First-principles data

| Compound | Symmetry | Case | Functional | Remark | Result |
|---|---|---|---|---|---|
| orthorhombic YMgNi₁₀ | Pmmm | - | r²SCAN | - | local magnetic moment on Y -0.08 Bohr magnetons |
| orthorhombic BaAgAl₂ | Cmcm | - | r²SCAN | - | elastic shear modulus 24.0 GPa; Young's modulus 61.2 GPa; Poisson's ratio ν 0.28; calculated density 4.76 g/cm^3; inverse volume compressibility 44.8 GPa; AU 0.78 |
| tetragonal ZrCu₂Sn₂ | I4/mmm | - | r²SCAN | without LO-TO splitting | highest optical phonon frequency at Γ 219 cm⁻¹ |
| rhombohedral CsRb₂Ag₃Bi₂ | R-3m | - | r²SCAN | - | calculated density 6.01 g/cm^3; energy relative to the most stable decomposition products -11 meV per atom; E_coh per atom 2.26 eV per atom |
| orthorhombic BaAg₂SiO₃Se | Cmm2 | +2% (100) biaxial strain | WC | doubtful: the gap is so narrow that the bands may be crossed or inverted | calculated Eg^dir 0.366 eV |
| tetragonal ordered Zr₀.₇₅Ti₀.₂₅O₂ | I-42m | - | r²SCAN | - | net spin moment 0.0 μB per atom |
| tetragonal Ca₂NiRhGe₂ | P-4m2 | - | r²SCAN | - | imaginary dielectric function ε2 (interband only) at 3 eV 9.5; imaginary dielectric function ε2 (interband only) at 5 eV 5.5 |
| Zn3Si7P6 | I-43m | - | r²SCAN | - | bulk modulus B 93 GPa |